DFT results

| Compound | Symmetry | System | Method | Frequency ω at which the normalized cumulative κL reaches 50% [cm⁻¹] | Frequency ω at which the normalized cumulative κL reaches 90% [cm⁻¹] |
|---|---|---|---|---|---|
| BaCr2NiO8 | R-3 | at a temperature of 300 K | r²SCAN+U | 52 | 184 |
| SnO2 | Pbcn | at 600 K | r²SCAN | 74 | 192 |
| ordered In1.5Ga0.5O3 | R-3 | at a temperature of 600 K | r²SCAN | 60 | 139 |
| Ca4Cl6O | P6_3mc | at a temperature of 300 K | r²SCAN | 43 | 194 |